Simulation summary

With r²SCAN, we obtain for Sn-119 Mossbauer data on Sn₄PtSr in Cmcm, No. 63 a mean isomer shift against CaSnO3 or SnO2 of 2.39 mm/s. With r2SCAN+rVV10, we obtain for Al₂MgS₄ in R3̄m, No. 166 a mean Bader charge (Mg) of 1.70 e, a mean Bader charge (Al) of 2.33 e and a mean Bader charge (S) of -1.59 e. Calculations on SiC₂N₄ (110)/Li₂S (110) with r2SCAN+rVV10 yield a shortest distance across of 1.89 Å. With r²SCAN, we obtain for Al₆Ti₇ in R3̄m, No. 166 a permittivity at 633 nm (ε1) of -4.4 and a permittivity at 633 nm (ε2) of 23.